We ran DFT (r2SCAN) on trigonal Cu₂CdSnO₄ (P3̄m1, No. 164) and found that its cell volume is 116.2 Å³ and its number of formula units Z is 1.
We ran DFT (PBE) on trigonal BaCd₂Sb₂ (P3̄m1, No. 164) and found that its unit-cell volume (5 atoms) is 168.4 Å³.
When tetragonal ZnHgTe₂ (P4̄m2, No. 115) is calculated with DFT (PBEsol), the cell volume V is 124.7 Å³ and the number of atoms in the cell is 4.
We ran DFT (r2SCAN) on trigonal Hf₃TiC₂As₂ (P3m1, No. 156) and found that its conventional cell volume is 121.8 Å³ and its number of formula units Z is 1.